Simulation summary

We ran r²SCAN on tetragonal PbSi₄C₅ (space group I4̄m2) and found that its volume of the unit cell is 233.2 Å³ and its number of atoms in the cell is 20. We ran r²SCAN on rhombohedral Sr₂RhAl (space group R3m) and found that its volume of the unit cell (hexagonal axes) is 398.8 Å³ and its number of atoms in the cell is 12. When trigonal Al₂BP₂As (space group P3m1) is calculated with PBEsol, the volume of the unit cell (6 atoms) is 109.2 Å³ and the volume per atom is 18.20 Å³. When tetragonal BaAu₂P₂ (space group I4/mmm) is calculated with r²SCAN, the volume of the unit cell is 212.6 Å³, the number of formula units Z is 2 and the volume per atom is 21.26 Å³. When tetragonal Ti₅Co (space group P4/mmm) is calculated with PBEsol, the volume of the unit cell (6 atoms) is 91.43 Å³ and the volume per atom is 15.24 Å³. We ran r²SCAN on Li2ZrO3 (space group Fddd) and found that its volume of the unit cell is 971.5 Å³ and its number of formula units Z is 16. We ran HSE06 on monoclinic LaYCu₂S₂Te₂ (space group Pc) and found that its volume of the unit cell (Z = 2) is 362.8 Å³. When monoclinic WMoSi₄ (space group P2) is calculated with PBEsol, the volume of the unit cell (18 atoms) is 239.1 Å³. When rhombohedral K₂NaEuCl₆ (space group R3̄m) is calculated with r2SCAN+rVV10, the volume of the unit cell (hexagonal axes) is 899.7 Å³ and the number of formula units Z is 3. We ran LDA on tetragonal HfIr (space group P4/mmm) and found that its volume of the unit cell is 33.10 Å³ and its number of atoms in the cell is 2. When triclinic HfZr₃O₈ (space group P1) is calculated with PBE, the volume of the unit cell is 143.3 Å³ and the number of formula units Z is 1. We ran r²SCAN on orthorhombic RbPdTlP₂ (space group Cmcm) and found that its volume of the unit cell is 535.2 Å³ and its number of formula units Z is 4. When rhombohedral CsNS₃ (space group R3m) is calculated with PBEsol, the volume of the unit cell (hexagonal axes, 15 atoms) is 402.3 Å³ and the volume per atom is 26.82 Å³. When tetragonal MoFe₃Si₂ (space group P4/mmm) is calculated with HSE06, the volume of the unit cell (6 atoms) is 64.80 Å³. When rhombohedral In₂Al₃As₂Sb₃ (space group R3m) is calculated with r²SCAN, the volume of the unit cell (hexagonal axes) is 870.0 Å³ and the number of atoms in the cell is 30. We ran PBEsol on rhombohedral Hf₄C₃O (space group R3̄m) and found that its volume of the unit cell (hexagonal axes) is 291.7 Å³ and its number of atoms in the cell is 24. When trigonal Cd₆OTe₅ (space group P3m1) is calculated with r²SCAN, the volume of the unit cell (Z = 1) is 384.1 Å³. We ran MACE-MPA-0 (machine-learned potential) on monoclinic Mg₃CuO₄ (space group C2/m) and found that its volume of the unit cell is 155.0 Å³ and its number of formula units Z is 2. When Al2PSb (space group P4/mmm) is calculated with PBEsol, the volume of the unit cell is 79.18 Å³, the number of atoms in the cell is 4 and the volume per atom is 19.80 Å³. When monoclinic Ta₈Nb₈InSe₆S (space group Cm) is calculated with r2SCAN+rVV10, the volume of the unit cell (48 atoms) is 885.6 Å³ and the volume per atom is 18.45 Å³. When rhombohedral NbNOF₆ (space group R3) is calculated with r2SCAN+rVV10, the volume of the unit cell (hexagonal axes, 27 atoms) is 358.0 Å³. When Si4GeSn3 (space group Cm) is calculated with PET-MAD-S 1.6 (machine-learned potential), the volume of the unit cell (16 atoms) is 413.3 Å³ and the volume per atom is 25.83 Å³. We ran r²SCAN on rhombohedral CsYSe₂ (space group R3̄m) and found that its volume of the unit cell (hexagonal axes, 12 atoms) is 391.4 Å³. We ran revPBE+D3 on tetragonal Tl₂TeBr₆ (space group P4/mnc) (remark: D3 may have made this false) and found that its volume of the unit cell is 625.3 Å³ and its number of formula units Z is 2. We ran rev-vdW-DF2 on beta-tin silicon (space group I4₁/amd) and found that its volume of the unit cell is 61.78 Å³, its number of atoms in the cell is 4 and its volume per atom is 15.45 Å³. We ran MACE-MPA-0 (machine-learned potential) on ilmenite-type CuVO3 (space group R-3) and found that its volume of the unit cell (hexagonal axes, Z = 6) is 315.6 Å³. When rhombohedral Mg₂CdZnSe₄ (space group R3m) is calculated with r²SCAN, the volume of the unit cell (hexagonal axes) is 496.7 Å³, the number of formula units Z is 3 and the volume per atom is 20.70 Å³. We ran optB86b-vdW on orthorhombic CaSnSe₂ (space group Cmcm) and found that its volume of the unit cell is 421.6 Å³, its number of atoms in the cell is 16 and its volume per atom is 26.35 Å³. When Sb4Te3Se3 (space group Cm) is calculated with r2SCAN+rVV10, the volume of the unit cell is 601.8 Å³ and the number of atoms in the cell is 20. When orthorhombic PdAu₄Al (space group Amm2) is calculated with SevenNet-0 (machine-learned potential) (remark: doubtful: it relaxed to a cell whose proportions differ from the given one's by over 8%), the volume of the unit cell is 204.9 Å³ and the number of formula units Z is 2. When orthorhombic Hf₂ZrTiO₈ (space group Amm2) is calculated with PBEsol, the volume of the unit cell is 256.0 Å³, the number of formula units Z is 2 and the volume per atom is 10.67 Å³. When In3AsS2Se4 (space group Cm) is calculated with BEEF-vdW, the volume of the unit cell (20 atoms) is 544.6 Å³ and the volume per atom is 27.23 Å³.